Computed values

We ran r2SCAN+U on Sr3Fe2O5 (No. 71) and found that its net moment per formula unit is 0.00 μB.
We ran LDA on CoSnBiSb (No. 6) (remark: another spin order may be lower) and found that its magnetic moment per formula unit is 0.95 μB.
We ran HSE06 on Ag2NiCl4 (Imma) and found that its magnetic moment is 0.00 μB per formula unit.
We ran r²SCAN on RbNa3GeO3 (No. 4) and found that its net moment per formula unit is 0.00 μB.
When BiInP2S6 (No. 146) is calculated with r²SCAN, the net magnetic moment is 0.00 μB per formula unit.
We ran r²SCAN on In2N (No. 129) and found that its magnetic moment is 0.00 μB per formula unit.
We ran r2SCAN+rVV10 on BaSc2F8 (No. 65) and found that its net magnetic moment is 0.00 μB/formula unit.
When MnPtSn (No. 131) is calculated with revTPSS (remark: another spin order may be lower), the magnetic moment per formula unit is 4.38 μB.
When SmLuSi (No. 139) is calculated with r²SCAN (remark: another spin order may be lower), the net magnetic moment is 6.08 μB per formula unit.
When Sr3La4O9 (R3) is calculated with HSE06, the total magnetic moment is 0.00 μB/formula unit.
We ran r²SCAN on BaLa2PtO5 (No. 127) and found that its net moment per formula unit is 0.00 μB.
We ran r²SCAN on Rb2PaMoO6 (I4/mmm) and found that its magnetic moment is 0.00 μB/formula unit.
We ran PBE on lutetium oxychloride (LuOCl) (No. 166) and found that its total spin moment is 0.00 μB per formula unit.
We ran r²SCAN on Pt2CuSi (No. 225) and found that its magnetic moment per formula unit is 0.00 μB.
We ran r2SCAN+rVV10 on AgNiPS4 (P21/c) and found that its net moment is 0.00 μB per formula unit.
We ran vdW-DF-cx on Ca2Bi2Se5 (No. 164) and found that its magnetic moment is 0.00 μB/formula unit.